V2Ru5Rh (space group I4/mmm) by DFT (r2SCAN) -> optical dielectric constant (real part, 633 nm) -7.4, ε″(633 nm) 45
FHMg (space group Cmmm) by DFT (r2SCAN) -> atomic volume 10.4 Å^3/atom
Hg3TeS2 (space group Cc) by r²SCAN+rVV10 -> elastic modulus c46 -6.6 GPa
Nb3SCl7 (space group P3m1) by r²SCAN+rVV10 shifted to the HSE06 gap -> refractive index extrapolated to infinite wavelength 2.52, high-frequency dielectric constant 6.35, RI at 589 nm 2.26, zero-frequency electronic birefringence Δn(0) 0.398, refractive-index anisotropy at 589 nm 0.345, direct absorption onset at α = 1 μm⁻¹ 1.73 eV